Simulation summary

1. Ta0.5Ti1.5GaC [P63/mmc], random alloy: r2SCAN heat of mixing -29.4 meV atom⁻¹, mixing enthalpy interaction parameter -0.314 eV per shared site, calculated density 7.38 g cm⁻³, departure of the cell volume from Vegard's law (positive if larger) -0.2 %
2. Y₃Al₅O₁₂ [#230], interstitial chromium diffusion, garnet, charge state +3, unpaired electrons: 3: HSE06 migration barrier for 3D percolation 1.49 eV
3. C₂H₇N₃O₂ [#2], external pressure of 1 GPa: HSE06+D3 d_max from N to its first coordination shell 1.444 angstrom, (V − V0)/V0 -3.879 %
4. α-Zr(SO₄)₂: r2SCAN G-modulus 41.2 GPa, E-modulus 106 GPa, lateral contraction ratio ν 0.29, calculated density 3.63 g cm⁻³, bulk modulus B 82.3 GPa, universal anisotropic index 0.19; vs measured: density 3.71 g/cm³ (α, single crystal, direct density measurement)
5. LaYS₂F₂ [#99]: r2SCAN ΔE(VB1–VB2) 0.00 eV
6. AgAu(OH)₂ [#5]: r2SCAN+rVV10 theoretical electronic band gap 1.35 eV
7. HfZrMoNi [#216]: r2SCAN unscreened Drude plasma frequency ħω_p 3.61 eV, lowest plasmon frequency 11.13 eV, −ε1/ε2 at 633 nm 0.24, absorptance averaged over the solar spectrum in the opaque limit 37 %, visible transmittance T_vis at a film thickness of 10 nm 23 %, average interband contribution to Im(ε) in the 800–2500 nm range 65
8. KIrF₆ [#148]: HSE06 theoretical electronic band gap 1.99 eV